Simulation summary

K<sub>2</sub>SrCd<sub>2</sub>S<sub>4</sub> (potassium strontium cadmium sulfide) in C2/m / r2SCAN+rVV10 / electrons per atom (filled shells, K 3p) 6.0 / band centre from the valence band top (filled shells, K 3p) -13.34 eV / electrons per atom (filled shells, Cd 4d) 10 / band centre from the valence band top (filled shells, Cd 4d) -8.02 eV / electrons per atom (filled shells, S 3p) 5.3 / band centre from the valence band top (filled shells, S 3p) -1.64 eV
Nb5Ge3 in P63/mcm / r²SCAN / electrons per atom (filled shells, Nb 4d) 4.3 / band centre from the Fermi level (filled shells, Nb 4d) -2.35 eV / electrons per atom (filled shells, Ge 4s) 1.2 / band centre from the Fermi level (filled shells, Ge 4s) -9.60 eV / electrons per atom (filled shells, Ge 4p) 2.8 / band centre from the Fermi level (filled shells, Ge 4p) -3.63 eV
HKMnO<sub>10</sub>P<sub>3</sub> in C2/c / r2SCAN+U / electrons per atom (filled shells, P 3p) 1.1 / band centre from the valence band top (filled shells, P 3p) -6.35 eV / electrons per atom (filled shells, O 2p) 5.0 / band centre from the valence band top (filled shells, O 2p) -3.83 eV
A15 Mo<sub>3</sub>Os / r²SCAN / electrons per atom (filled shells, Mo 4d) 5.2 / band centre from the Fermi level (filled shells, Mo 4d) -3.09 eV / electrons per atom (filled shells, Os 5d) 6.8 / band centre from the Fermi level (filled shells, Os 5d) -3.51 eV
Mg<sub>2</sub>Ag<sub>2</sub>Zn<sub>3</sub> intermetallic in C2/m / r²SCAN / electrons per atom (filled shells, Ag 4d) 9.9 / band centre from the Fermi level (filled shells, Ag 4d) -5.55 eV / electrons per atom (filled shells, Zn 3d) 10 / band centre from the Fermi level (filled shells, Zn 3d) -7.70 eV
Cl<sub>10</sub>K<sub>4</sub>OW<sub>2</sub> in I4/mmm / r2SCAN+U+rVV10 / electrons per atom (filled shells, K 3p) 6.0 / band centre from the valence band top (filled shells, K 3p) -12.91 eV / electrons per atom (filled shells, W 5d) 3.9 / band centre from the valence band top (filled shells, W 5d) -3.53 eV / electrons per atom (filled shells, O 2p) 4.7 / band centre from the valence band top (filled shells, O 2p) -5.63 eV
CaLaNi<sub>2</sub>Al<sub>4</sub> intermetallic in Amm2 / r²SCAN / electrons per atom (filled shells, La 5d) 2.3 / band centre from the Fermi level (filled shells, La 5d) -2.06 eV / electrons per atom (filled shells, La 4f) 0.2 / band centre from the Fermi level (filled shells, La 4f) -1.53 eV / electrons per atom (filled shells, Ni 3d) 8.9 / band centre from the Fermi level (filled shells, Ni 3d) -2.08 eV
Tl<sub>3</sub>Sr<sub>2</sub>PaSe<sub>6</sub> (thallium strontium protactinium selenide) in C2/m / r2SCAN+rVV10 / electrons per atom (filled shells, Se 4p) 4.7 / band centre from the valence band top (filled shells, Se 4p) -1.79 eV
PuSnCl<sub>5</sub> (plutonium tin chloride) in P2<sub>1</sub>/m / r2SCAN+rVV10 / electrons per atom (filled shells, Cl 3p) 5.3 / band centre from the valence band top (filled shells, Cl 3p) -3.31 eV
Cs<sub>4</sub>PtTe (cesium platinum telluride) in P4/mmm / r²SCAN / electrons per atom (filled shells, Te 5p) 5.4 / band centre from the valence band top (filled shells, Te 5p) -0.72 eV
Y<sub>2</sub>Cu<sub>12</sub>Al<sub>5</sub> intermetallic in R-3m / r²SCAN / electrons per atom (filled shells, Y 4d) 2.2 / band centre from the Fermi level (filled shells, Y 4d) -2.27 eV / electrons per atom (filled shells, Cu 3d) 9.7 / band centre from the Fermi level (filled shells, Cu 3d) -3.27 eV / electrons per atom (filled shells, Al 3p) 2.7 / band centre from the Fermi level (filled shells, Al 3p) -3.88 eV
As<sub>2</sub>Ni<sub>7</sub>P<sub>2</sub>Si in I4/mmm / r²SCAN / electrons per atom (filled shells, As 4p) 3.5 / band centre from the Fermi level (filled shells, As 4p) -3.80 eV / electrons per atom (filled shells, P 3p) 3.7 / band centre from the Fermi level (filled shells, P 3p) -4.37 eV
MoO<sub>5</sub>SiSr in C2/c / r2SCAN+U / electrons per atom (filled shells, Mo 4d) 3.7 / band centre from the valence band top (filled shells, Mo 4d) -4.19 eV / electrons per atom (filled shells, Si 3p) 0.9 / band centre from the valence band top (filled shells, Si 3p) -5.83 eV / electrons per atom (filled shells, O 2p) 5.1 / band centre from the valence band top (filled shells, O 2p) -4.32 eV
Sc<sub>4</sub>Zr<sub>3</sub>O<sub>12</sub> (scandium zirconium oxide) in P1 / r²SCAN / electrons per atom (filled shells, Sc 3d) 1.2 / band centre from the valence band top (filled shells, Sc 3d) -2.44 eV / electrons per atom (filled shells, Zr 4d) 1.7 / band centre from the valence band top (filled shells, Zr 4d) -3.06 eV / electrons per atom (filled shells, O 2p) 5.0 / band centre from the valence band top (filled shells, O 2p) -1.99 eV
C<sub>8</sub>H<sub>18</sub>BrNO<sub>2</sub>SZn in P-1 / r2SCAN+rVV10 / electrons per atom (filled shells, Br 4p) 5.7 / band centre from the valence band top (filled shells, Br 4p) -1.04 eV
Zr<sub>2</sub>Cr<sub>3</sub>Ir intermetallic in Cmcm / r²SCAN / electrons per atom (filled shells, Zr 4d) 3.0 / band centre from the Fermi level (filled shells, Zr 4d) -2.08 eV / electrons per atom (filled shells, Cr 3d) 5.0 / band centre from the Fermi level (filled shells, Cr 3d) -2.00 eV / electrons per atom (filled shells, Ir 5d) 7.9 / band centre from the Fermi level (filled shells, Ir 5d) -3.43 eV